Simulation summary

Formula & Space group & Method & Result \\
\hline
ScIn2GaO6 & R3 & DFT (PBE) & unit-cell volume (hexagonal axes, 30 atoms) 362.6 Å³ \\
tetragonal WO3 & P4/nmm, No. 129 & r²SCAN+U+rVV10 & unit cell volume (Z = 2) 110.6 Å³ \\
spinel CoIn2S4 & - & r²SCAN+rVV10 & unit cell volume (Z = 8) 1172 Å³ \\
BaMn2P2 & I4/mmm & r²SCAN+D4 & cell volume V 210.2 Å³; number of atoms in the cell 10; volume per atom 21.02 Å³ \\